Simulation summary

KNaTe (No. 129) was studied in PET-MAD-S 1.6 (machine-learned potential), where its unit cell volume (Z = 2) equals 207.1 Å³.

Within r²SCAN, CaRh3As2 (No. 12) is found to have a unit cell volume of 605.5 Å³ and a number of formula units Z of 6.